First-principles data

KTlGa2I4 (P2/m) was studied in r2SCAN+rVV10, where its cell volume equals 308.2 Å³ and its number of atoms in the cell equals 8.

Within DFT-PBEsol, TiNb3C2P2 (P3m1) is found to have a cell volume (8 atoms) of 104.3 Å³.

IrSbAs (P21/c) was studied in DFT-r2SCAN, where its cell volume (12 atoms) equals 239.1 Å³.

TaRu6Ga5 (Cmmm) was studied in DFT-r2SCAN, where its cell volume (24 atoms) equals 331.7 Å³.

Within rev-vdW-DF2, Pr2NdSi2 (P4/mbm) is found to have a cell volume of 263.0 Å³ and a number of formula units Z of 2.

InAl2P2Sb (Cm) was studied in DFT-PBEsol, where its cell volume equals 295.5 Å³, its number of atoms in the cell equals 12 and its volume per atom equals 24.62 Å³.

Within DFT-PBEsol, Pt2NiCu5 (R3m) is found to have a cell volume (hexagonal axes, Z = 3) of 297.9 Å³.

Within DFT (LDA), InGaAl2P3As (Cm) is found to have a cell volume of 348.1 Å³, a number of formula units Z of 2 and a volume per atom of 21.76 Å³.

In3Ga2As2Sb3 (C2) was studied in DFT-PBEsol, where its cell volume (20 atoms) equals 590.3 Å³.

Rh (Fm-3m) was studied in r2SCAN-L, where its cell volume (4 atoms) equals 56.11 Å³.

Within DFT-r2SCAN, La2W3O12 (C2/c) is found to have a cell volume (Z = 4) of 1034 Å³ and a volume per atom of 15.21 Å³.

Within PET-MAD-S 1.6 (machine-learned potential), Pb3Sn2HgSe6 (C2/m) is found to have a cell volume of 669.0 Å³ and a number of formula units Z of 2.

Within DFT-PBEsol, HfZr2Si3N8 (P1) is found to have a cell volume of 162.3 Å³, a number of formula units Z of 1 and a volume per atom of 11.59 Å³.

Ti2S2F (I4/mmm) was studied in DFT-PBE, where its cell volume (Z = 2) equals 152.9 Å³.

Within PET-OMAD-S (machine-learned potential), WNb (Cmme) is found to have a cell volume (Z = 4) of 132.5 Å³ and a volume per atom of 16.56 Å³.

Within DFT-r2SCAN, CsNaAgH3 (P21/m) is found to have a cell volume of 248.6 Å³ and a number of atoms in the cell of 12.